First-principles data

| Crystal | Symmetry | Theory | Result |
|---|---|---|---|
| TaMo2 | Cmme, No. 67 | DFT-LDA | cell volume (Z = 4) 189.3 Å³ |
| In2Sb2SeTe5 | Cm | DFT-LDA | unit cell volume 589.3 Å³; number of formula units Z 2 |
| ScBN2 | C2/m, No. 12 | r2SCAN+rVV10 | unit cell volume (Z = 4) 147.3 Å³ |
| full-Heusler TaFe2Al | - | MS2 | unit cell volume 202.0 Å³; number of formula units Z 4 |
| LaTaAsO | P4/nmm | HSE06 hybrid DFT | conventional cell volume (Z = 2) 154.5 Å³; volume per atom 19.31 Å³ |
| TaNBr | P3m1 | PBE+D3(BJ) | unit-cell volume 205.6 Å³; number of atoms in the cell 12 |
| LiHg2TlSe2O2 | C2 | r2SCAN meta-GGA | conventional cell volume 332.3 Å³; number of formula units Z 2 |
| Ag2CdSnTe4 | I-42m | r2SCAN+rVV10 | volume of the conventional unit cell (16 atoms) 533.9 Å³ |
| LaY11In12S36 | Pm, No. 6 | HSE06+D3 | conventional cell volume 1585 Å³; number of atoms in the cell 60 |
| Cs2CaSe2 | Ibam, No. 72 | HSE06 hybrid DFT | unit cell volume 852.6 Å³; number of formula units Z 4 |
| MgCd24Be7Se32 | P-43m, No. 215 | r2SCAN+rVV10 | volume of the conventional unit cell (Z = 1) 1627 Å³ |
| TiW2Ni | P4/nmm | r2SCAN meta-GGA | unit cell volume 234.1 Å³; number of formula units Z 4 |
| Ga3AlAs4 | P-4m2 | r2SCAN+D3(BJ) | volume of the conventional unit cell (8 atoms) 179.7 Å³ |
| Ta2Mo | P4/mmm, No. 123 | GGA-PBEsol | unit-cell volume 100.6 Å³; number of atoms in the cell 6; volume per atom 16.77 Å³ |
| Ba2TiNbO6 | Fm-3m | GGA-PBE | cell volume V 549.8 Å³; number of atoms in the cell 40 |
| MnFePtNi | Pmmm | GGA-PBEsol | cell volume V 49.29 Å³; number of atoms in the cell 4; volume per atom 12.32 Å³ |